| Crystal | Space group | Case | Theory | Remark | Defect formation enthalpy with the Fermi energy at midgap [eV] |
|---|---|---|---|---|---|
| smirnite (Bi2O5Te) | - | tellurium monovacancy (VTe), in the growth limit that most favours this defect | r²SCAN+rVV10 with HSE06 band edges | further charges may be stable | 4.83 |
| chalcopyrite CuBSe2 | I-42d, No. 122 | cobalt dopant on a copper site (CoCu), in the growth limit that most favours this defect | r²SCAN with HSE06 band edges | - | 0.92 |
| monoclinic Ga2Cu2TeS3 | C2, No. 5 | tellurium monovacancy (VTe), in the growth limit that most favours this defect | r²SCAN with HSE06 band edges | further charges may be stable | 1.70 |
| tetragonal Be2SrN2 | I4/mcm, No. 140 | lithium dopant on a beryllium site (LiBe), in the growth limit that most favours this defect | r²SCAN with HSE06 band edges | further charges may be stable | 1.33 |
| BiCuOSe | P4/nmm | Se on O's site, in the growth that favours it most | r²SCAN with HSE06 band edges | - | 2.46 |
| monoclinic YOF (yttrium oxyfluoride) | P21/c, No. 14 | thulium dopant on an yttrium site (TmY), in the growth limit that most favours this defect | r²SCAN with HSE06 band edges | further charges may be stable | 0.12 |
| Ca2MgAs2 | Cmc21 | Se on As's site, site 4a at 0 0.18 0.75, in the growth that favours it most | r²SCAN+rVV10 with HSE06 band edges | - | 0.45 |
| monoclinic Ag3LaP2S8 | C2/c, No. 15 | nitrogen dopant on a sulfur site (NS), Wyckoff site 8f, x = 0.14, y = 0.25, z = 0.31, optimal growth conditions for forming this defect | r²SCAN with HSE06 band edges | - | 1.66 |
| 6H-zinc sulfide | - | zinc antisite on the sulfur site (ZnS), Wyckoff position 2b at (1/3, 2/3, 0.96), growth conditions that minimize the defect formation energy | r²SCAN with HSE06 band edges | further charges may be stable | 2.84 |
| monoclinic PdAg2BaF6 | C2/m, No. 12 | barium monovacancy (VBa), in the growth limit that most favours this defect | r²SCAN with HSE06 band edges | - | 0.12 |
| monoclinic dysprosium oxide | C2/m, No. 12 | oxygen interstitial (O_i), in the growth limit that most favours this defect | r²SCAN with HSE06 band edges | further charges may be stable | 0.81 |
| orthorhombic Ca2SnO4 (calcium orthostannate) | Pbam, No. 55 | lithium dopant on a calcium site (LiCa), in the growth limit that most favours this defect | r²SCAN with HSE06 band edges | - | 0.88 |